DFT results

At the r2SCAN level, a self-trapped hole polaron in BaO$_{17}$Si$_{5}$Y$_{4}$ in No. 11 shows a trapping energy E$_{trap}$ of 1.13 eV, a height of the level above the top of the valence band of 2.53 eV and a lattice distortion energy of 1.40 eV.

According to r2SCAN, a self-trapped hole polaron in HfO$_{2}$ in No. 29 has a trapping energy E$_{trap}$ of 0.57 eV, a height of the level above the top of the valence band of 1.63 eV, a lattice distortion energy of 1.06 eV and a hopping activation energy E$_{a}$ of 0.04 eV.